compound; space group; case; theory; result
NaHF2; Pnnm; at 300 K; r2SCAN; "lattice thermal conductivity 4.5 W/(m K); isotopically pure lattice thermal conductivity 4.5 W/(m K); lattice thermal conductivity in 100 nm grains 3.9 W/(m K); isochoric heat capacity 2.59 MJ/(m³ K)"
AgIn4AlSe8; P-42m, no. 111; temperature: 300 K; r2SCAN+rVV10; "lattice thermal conductivity 1.7 W/(m K); isotopically pure lattice thermal conductivity 1.7 W/(m K); lattice thermal conductivity in 100 nm grains 1.2 W/(m K); lattice thermal diffusivity 1.2 mm²/s; isochoric heat capacity 1.42 MJ/(m³ K); heat capacity weighted anharmonic linewidth percent of frequency 2.2"
Cu2HgGeSe3S; Cm, no. 8; temperature: 300 K; r2SCAN; "lattice thermal conductivity (a) 1.7 W/(m K); lattice thermal conductivity (b) 1.7 W/(m K); lattice thermal conductivity (c) 1.5 W/(m K)"
Cu2B2SeS3; C2, no. 5; temperature: 600 K; r2SCAN; "lattice thermal conductivity (a) 4.4 W/(m K); lattice thermal conductivity (b) 3.6 W/(m K); lattice thermal conductivity (c) 4.3 W/(m K)"